Calculated properties

Within HSE06, Ga3InPAs2Sb (No. 25) (remark: doubtful: it includes the strain energy of another functional's geometry) is found to have a mixing energy relative to In4PAs2Sb and Ga4PAs2Sb in the Pmm2 structure of -1.122 meV/atom.